Calculated properties

At the HSE level, Cd2Si2SbAs3 in C2 shows a unit-cell volume of 406.2 Å³ and a number of formula units Z of 2.